Computed values

formula; symmetry; case; functional; remark; result
baddeleyite (ZrO₂); -; complex formed by a La atom occupying a Zr lattice site and a Mg atom occupying a Zr lattice site; DFT (r2SCAN); the host may rearrange around La_Zr–Mg_Zr(-1); ε(-1/-3) − E_v 1.08 eV
rhombohedral HgIn₄As₄Se; R3m; -; hybrid DFT (HSE06); -; "computed minimum direct band gap 0.30 eV; computed band-gap energy (incl. SOC) 0.17 eV"
rhombohedral La₄Cd₂TlIn; R3̄m; -; DFT (r2SCAN); -; partial DOS of In 5p states at E_F per eV and In atom 0.13
monoclinic K₂MgSn₂S₆; C2/m; -; r²SCAN+rVV10; -; E_form -1.1 eV/atom
(100)-oriented orthorhombic MgHg₂Te₃ surface; Cmc2₁; d_slab = 13.7 Å; DFT (LDA); -; surface electron affinity 4.4 eV
triclinic Cu₂FeF₆; P1̄; -; r²SCAN+U; -; "largest atomic magnetic moment 4.05 Bohr magnetons; volume magnetization μ_0M 0.36 T; energetic preference for ferromagnetism over the lowest-lying alternative ordering -61.5 meV per magnetic atom"
K2FeGeTe4; I-42m; -; r²SCAN+rVV10; -; cell volume per atom 32 Å³/atom
rhombohedral Ag₂PbSnCl₆; R3; -; hybrid DFT (HSE06); -; "computed smallest direct gap 4.161 eV; harmonic mean of the directional hole effective masses 2.077 m0; arithmetic mean of the Voigt and Reuss shear moduli 3.00 GPa; isotropic Young's modulus in the Voigt–Reuss–Hill (VRH) scheme 8.42 GPa; C11 24.09 GPa; C12 18.67 GPa"